First-principles data

- Mo6Co (I4/mmm, tetragonal): DFT-r2SCAN cell volume 211.2 Å³, number of atoms in the cell 14
- SrMg4Ge3 (P4/mmm, tetragonal): DFT (LDA) volume of the conventional unit cell 173.0 Å³, number of formula units Z 1
- SnTe2 (Pnnm, orthorhombic): r²SCAN+SOC cell volume V 216.7 Å³, number of atoms in the cell 6
- ZrTeS5 (Amm2): DFT-PBEsol volume of the unit cell (14 atoms) 409.0 Å³, volume per atom 29.21 Å³
- CdZn2Te3 (Cc): HSE06+D3 cell volume V 704.2 Å³, number of formula units Z 4, volume per atom 29.34 Å³
- ordered MgScMo0.5W0.5O4 (C2/m, monoclinic): DFT-r2SCAN (remark: not the ground state; doubtful: the cells may be in different spin or electronic states, so their differences needn't come from the stated change) unit cell volume 326.2 Å³, number of atoms in the cell 28
- HgTeI (C2/m, monoclinic): r²SCAN+rVV10 unit cell volume (12 atoms) 441.2 Å³
- HgMoIr2 (P4/mmm, tetragonal): DFT-r2SCAN unit cell volume 63.68 Å³, number of atoms in the cell 4
- Cs2LiAgF4 (I-4, tetragonal): DFT-r2SCAN unit cell volume (16 atoms) 310.2 Å³, volume per atom 19.39 Å³
- BaSrPd2P2 (P-3m1, trigonal): DFT-HSE06 unit cell volume 138.8 Å³, number of formula units Z 1
- Cs2SrMgBi2 (P-4m2, tetragonal): DFT-PBEsol unit cell volume 255.2 Å³, number of atoms in the cell 6
- Li4Cd2P2Se (P-3m1, trigonal): r²SCAN+D4 cell volume 167.0 Å³, number of formula units Z 1
- Bi2O3 (R-3c): DFT-PBEsol volume of the unit cell (hexagonal axes, 30 atoms) 477.0 Å³
- La2NF (R-3m): DFT-r2SCAN cell volume (hexagonal axes) 221.3 Å³, number of formula units Z 3
- YZr5O12 (P1, triclinic): DFT-r2SCAN unit cell volume (18 atoms) 212.2 Å³
- OsSi2 (P4/mmm, tetragonal): DFT (LDA) unit cell volume (Z = 1) 43.38 Å³